Computed values

* ScMnAl [Imma, No. 74]: DFT (r2SCAN) lead of the best altermagnetic order over the best other 3.3 meV per magnetic atom, mean altermagnetic splitting 0.174 eV, largest altermagnetic splitting 0.97 eV, spin polarisation of a current along its best direction 56 %
* CuCrP2S6 [Cc]: DFT (PBE) lead of the best altermagnetic order over the best other 0.1 meV per magnetic atom, mean altermagnetic splitting 0.005 eV, largest altermagnetic splitting 0.05 eV